crystal, symmetry, theory, result
monoclinic ordered Mg0.25Cd0.75Te0.75S0.25, Cm, hybrid DFT (HSE06), unit cell volume (16 atoms) 513.1 Å³
trigonal GaSbSe, P3m1, r²SCAN+D4, volume of the unit cell 246.2 Å³; number of formula units Z 3; volume per atom 27.36 Å³
monoclinic ScGaAl2N4, Pm, PET-MAD-S 1.6 (machine-learned potential), conventional cell volume 92.62 Å³; number of formula units Z 1
caesium-I, -, WC, unit cell volume (2 atoms) 221.5 Å³
tetragonal K3SiH3S2, I4cm, HSEsol, conventional cell volume (36 atoms) 795.6 Å³
rhombohedral Ca2CdWO6, R3, SCAN+rVV10, "conventional cell volume (hexagonal axes, Z = 3) 391.5 Å³; volume per atom 13.05 Å³"
trigonal InAl5P2As4, P3m1, SevenNet-0 (machine-learned potential), unit cell volume 281.3 Å³; number of formula units Z 1
trigonal RbScCdF6, P312, DFT (r2SCAN), conventional cell volume 168.6 Å³; number of atoms in the cell 9; volume per atom 18.74 Å³
tetragonal NaMgAsO4, I-4, DFT (PBEsol), cell volume 214.8 Å³; number of atoms in the cell 14; volume per atom 15.34 Å³
rhombohedral Fe5Al2, R-3m, EAM (force field), unit cell volume (hexagonal axes) 265.0 Å³; number of atoms in the cell 21
monoclinic HfSiO4 (hafnium orthosilicate), P21, PET-MAD-S 1.6 (machine-learned potential), conventional cell volume 118.5 Å³; number of formula units Z 2
rhombohedral PbS (lead sulphide), R3m, DFT-LDA, unit-cell volume (hexagonal axes) 916.2 Å³; number of atoms in the cell 30; volume per atom 30.54 Å³